Within DFT-r2SCAN, AgRbLi2Te2 (P4mm) is found to have a conventional cell volume of 177.6 Å³ and a number of formula units Z of 1.

PbZr3Se4 (P-6m2) was studied in DFT-PBEsol, where its conventional cell volume (Z = 1) equals 180.6 Å³ and its volume per atom equals 22.58 Å³.

Ca5MgO6 (P-3m1) was studied in DFT-r2SCAN, where its conventional cell volume (12 atoms) equals 155.8 Å³ and its volume per atom equals 12.98 Å³.

Ru3Rh (Pmm2) was studied in DFT-PBEsol, where its conventional cell volume equals 53.42 Å³, its number of formula units Z equals 1 and its volume per atom equals 13.35 Å³.

Within PET-OMat-S+D3(BJ) (machine-learned potential), In2SSeTe (Cm) is found to have a conventional cell volume of 299.9 Å³ and a number of formula units Z of 2.

SnSi3 (R3m) was studied in MACE-MPA-0 (machine-learned potential), where its conventional cell volume (hexagonal axes) equals 287.6 Å³ and its number of formula units Z equals 3.

W7Zn (Cmme) was studied in DFT-r2SCAN, where its conventional cell volume equals 502.7 Å³ and its number of formula units Z equals 4.

Within DFT-r2SCAN, HfVSi2 (R-3m) is found to have a conventional cell volume (hexagonal axes) of 185.0 Å³ and a number of formula units Z of 3.

Within HISS, AuAg2In (I4/mmm) is found to have a conventional cell volume (Z = 2) of 147.3 Å³.

Sr2Pd6AlP (R-3m) was studied in DFT-r2SCAN, where its conventional cell volume (hexagonal axes) equals 610.2 Å³, its number of formula units Z equals 3 and its volume per atom equals 20.34 Å³.

pyrophanite (MnTiO3) was studied in PBE+U, where its conventional cell volume (hexagonal axes) equals 337.2 Å³ and its number of formula units Z equals 6.

Within DFT-r2SCAN, ZnMnF6 (R-3) is found to have a conventional cell volume (hexagonal axes, 24 atoms) of 280.3 Å³.